Calculations on antisite S on the Se sublattice in tetragonal ordered BeSe₀.₅S₀.₅ (space group I-42d) (at the defect's most favorable μ limit) with r²SCAN with HSE06 band edges yield a formation energy with Fermi level in mid gap of 0.03 eV. Calculations on a La atom occupying a Pb lattice site in rock salt PbSe (at the defect's most favorable μ limit) with r²SCAN+rVV10 with HSE06 band edges (remark: further charges may be stable) yield a formation energy with Fermi level in mid gap of -0.30 eV. Calculations on a Cl atom occupying a S lattice site in orthorhombic LaS₂ (8d (0.13, 0.57, 0.24), at the defect's most favourable chemical potentials) with r²SCAN with HSE06 band edges yield a formation energy with Fermi level in mid gap of 0.51 eV. Calculations on a N atom occupying a S lattice site in monoclinic KS₅Ta (space group P2₁/c) (4e site, x = 0.11, y = 0.73, z = 0.74, in the growth limit that most favours the defect) with r²SCAN with HSE06 band edges yield a formation energy with Fermi level in mid gap of 2.51 eV. Calculations on interstitial H in clinopyroxene MgGeO3 (space group C2/c) (in the growth that favours it most) with r²SCAN with HSE06 band edges yield a formation energy with Fermi level in mid gap of 0.23 eV. Calculations on a vacant Ba site in monoclinic Ba₂GaGeN (space group P2₁/m) (2e site, x = 0.19, y = 0.25, z = 0.38, in the growth limit that most favours the defect) with r²SCAN+rVV10 with HSE06 band edges yield a formation energy with Fermi level in mid gap of 2.72 eV. Calculations on a W atom occupying a C lattice site in 4H-CSi (Wyckoff position 2b at (1/3, 2/3, 0.44), growth conditions that minimize the defect formation energy) with r²SCAN with HSE06 band edges (remark: further charges may be stable) yield a formation energy with Fermi level in mid gap of 9.17 eV. Calculations on antisite In on the Cu sublattice in tetragonal AlCu₂InTe₄ (space group I-4) (2c site (0, 0.5, 0.25), most favorable growth conditions for this defect) with r²SCAN+rVV10 with HSE06 band edges (remark: further charges may be stable) yield a formation energy with Fermi level in mid gap of 1.49 eV. Calculations on a C atom occupying an O lattice site in triclinic Ca₄O₁₉P₆ (space group P-1) (2i site at (0.39, 0.73, 0.72), under the growth conditions most favorable for the defect) with r²SCAN with HSE06 band edges yield a formation energy with Fermi level in mid gap of 3.08 eV. Calculations on a vacant As site in rhombohedral As₂CaGa₂ (space group R-3m) (at the defect's most favorable μ limit) with r²SCAN with HSE06 band edges yield a formation energy with Fermi level in mid gap of 1.60 eV. Calculations on a Zr atom occupying a Sc lattice site in hexagonal O₉Sc₂Se₃ (space group P6₃/m) (at the defect's most favorable μ limit) with r²SCAN with HSE06 band edges yield a formation energy with Fermi level in mid gap of 0.74 eV. With r²SCAN+rVV10 with HSE06 band edges, we obtain for an O atom occupying a Se lattice site in rhombohedral Mg₂P₂Se₆ (space group R-3) (at the defect's most favorable μ limit) (remark: further charges may be stable) a formation energy with Fermi level in mid gap of 1.01 eV. Calculations on a vacant Se site in orthorhombic ordered Cd₀.₅Zn₀.₅Se (space group Pmn2₁) (2a position (0, 0.1, 0.61), optimal growth conditions for forming this defect) with r²SCAN+rVV10 with HSE06 band edges yield a formation energy with Fermi level in mid gap of 0.97 eV. Calculations on a F atom occupying a S lattice site in orthorhombic InS₃Sc (space group Cmc2₁) (4a position (0, 0.06, 0.75), optimal growth conditions for forming this defect) with r²SCAN+rVV10 with HSE06 band edges yield a formation energy with Fermi level in mid gap of 1.20 eV. With r²SCAN with HSE06 band edges, we obtain for interstitial O in Sr2GeO4 (space group Pna21) (in the growth that favours it most) (remark: further charges may be stable) a formation energy with Fermi level in mid gap of 1.45 eV. Calculations on antisite Cd on the K sublattice in tetragonal CdKSb (space group P4/nmm) (at the defect's most favorable μ limit) with r²SCAN+rVV10 with HSE06 band edges yield a formation energy with Fermi level in mid gap of 0.81 eV.